Within PBEsol, NaLiCdSnTe4 (I-4, no. 82) is found to have a conventional cell volume (16 atoms) of 556.4 Å³.
Nd3Pt2In3 (P-62m) was studied in PBEsol, where its conventional cell volume (Z = 1) equals 191.7 Å³.
Within r2SCAN+U, CaNiO3 (Pnma, no. 62) is found to have a conventional cell volume of 205.8 Å³ and a number of atoms in the cell of 20.
Within PBE, lithium manganese arsenate (LiMnAsO4) (I-4, no. 82) is found to have a conventional cell volume (Z = 2) of 197.1 Å³ and a volume per atom of 14.08 Å³.
Mg14CdZnO16 (P4/mmm, no. 123) was studied in r2SCAN, where its conventional cell volume equals 307.8 Å³ and its number of formula units Z equals 1.
(PCl3)(BrCl) (Cm, no. 8) was studied in r2SCAN+D4, where its conventional cell volume equals 358.3 Å³, its number of atoms in the cell equals 12 and its volume per atom equals 29.86 Å³.
Within r2SCAN+D4, Lu2C3Cl2 (I4/mmm) is found to have a conventional cell volume of 269.4 Å³ and a number of formula units Z of 2.
Li24FeNb7O32 (R3m, no. 160) was studied in r2SCAN, where its conventional cell volume (hexagonal axes) equals 1751 Å³ and its number of formula units Z equals 3.
Zr2BC2 (Fmmm, no. 69) was studied in PBEsol, where its conventional cell volume equals 235.0 Å³ and its number of atoms in the cell equals 20.
Within HSE06, Ag2HgSnSe2S2 (Pc, no. 7) is found to have a conventional cell volume (16 atoms) of 426.7 Å³ and a volume per atom of 26.67 Å³.
CrWCl6 (Pmma, no. 51) was studied in r2SCAN+U+rVV10, where its conventional cell volume equals 389.3 Å³, its number of atoms in the cell equals 16 and its volume per atom equals 24.33 Å³.
Within MACE-MPA-0+D3(BJ) (machine-learned potential), diaspore (HAlO2) (Pnma, no. 62) is found to have a conventional cell volume (Z = 4) of 118.8 Å³ and a volume per atom of 7.425 Å³.
Within PBEsol, Ti2GeNiSi2 (C2, no. 5) is found to have a conventional cell volume (12 atoms) of 167.1 Å³.
Within LDA, chalcopyrite ZnSiSb2 is found to have a conventional cell volume of 422.8 Å³ and a number of formula units Z of 4.
MoO2F (P6_3/m, no. 176) was studied in r2SCAN+U, where its conventional cell volume (24 atoms) equals 376.8 Å³.
Within r2SCAN+rVV10, CsHf3H4Te2 (P4/mmm, no. 123) is found to have a conventional cell volume of 171.2 Å³ and a number of atoms in the cell of 10.
Sr2Cu2CoO2S2 (I4/mmm, no. 139) was studied in r2SCAN, where its conventional cell volume equals 282.4 Å³, its number of atoms in the cell equals 18 and its volume per atom equals 15.69 Å³.
Within r2SCAN, Rh2SnSb (Pmc21) is found to have a conventional cell volume (Z = 2) of 148.4 Å³ and a volume per atom of 18.55 Å³.
Within rVV10, ordered Hf0.8Ti0.2SSe (P3m1, no. 156) is found to have a conventional cell volume of 354.8 Å³ and a number of atoms in the cell of 15.
Within r2SCAN, Ga3AsSb2 (Cmc21) is found to have a conventional cell volume of 640.7 Å³ and a number of atoms in the cell of 24.
Rb2PdAu2(CN)4 (C2/c) was studied in r2SCANh, where its conventional cell volume equals 1127 Å³ and its number of atoms in the cell equals 52.
Zn2SSe (P3m1) was studied in PBE+D3, where its conventional cell volume equals 83.95 Å³, its number of atoms in the cell equals 4 and its volume per atom equals 20.99 Å³.
Within r2SCAN, Fe2MnNiGe8 (Immm) (remark: doubtful) is found to have a conventional cell volume (24 atoms) of 410.2 Å³ and a volume per atom of 17.09 Å³.
Cs2BaPb2Te4 (C2/m) was studied in r2SCAN, where its conventional cell volume equals 810.2 Å³ and its number of atoms in the cell equals 18.
Within PET-OMat-S (machine-learned potential), Ba4SbTe2I (Fmmm) is found to have a conventional cell volume of 1449 Å³, a number of formula units Z of 4 and a volume per atom of 45.29 Å³.
Within MACE-MPA-0 (machine-learned potential), LaAuCdGe2 (I-4m2, no. 119) is found to have a conventional cell volume (10 atoms) of 220.7 Å³.
thulium tritelluride (TmTe3) (Cmcm, no. 63) was studied in r2SCAN+rVV10, where its conventional cell volume equals 468.2 Å³ and its number of atoms in the cell equals 16.
NiAs-type baria (P6_3/mmc, no. 194) was studied in rigid-ion Morse (force field), where its conventional cell volume equals 83.57 Å³ and its number of atoms in the cell equals 4.
ordered Hf0.5Ti0.5O2 (P2_12_12, no. 18) was studied in LDA, where its conventional cell volume equals 129.9 Å³ and its number of atoms in the cell equals 12.
Within r2SCAN, strontium digallide (SrGa2) (P6/mmm, no. 191) is found to have a conventional cell volume of 77.07 Å³ and a number of atoms in the cell of 3.
SrPdH4 (Immm, no. 71) was studied in LDA, where its conventional cell volume equals 136.7 Å³ and its number of atoms in the cell equals 12.
Within r2SCAN+rVV10, HfBr (R-3m, no. 166) is found to have a conventional cell volume (hexagonal axes) of 289.3 Å³ and a number of formula units Z of 6.